Simulation summary

trigonal KFeSc$_{2}$S$_{5}$ [No. 156] was studied in r²SCAN, where its E$_{f}$ equals -1.61 eV/atom. tetragonal RbHgF$_{2}$ [No. 139] was studied in r²SCAN, where its E$_{f}$ equals -1.97 eV/atom. Measurements on HfPt (phase not stated) find a formation enthalpy of -226.7 kJ/mol (crystal structure not reported). B2 HfPt [No. 221] was studied in r²SCAN, where its E$_{f}$ equals -1.01 eV/atom. monoclinic NaNi(SO$_{4}$)F [No. 15] was studied in r²SCAN+U, where its E$_{f}$ equals -1.92 eV/atom.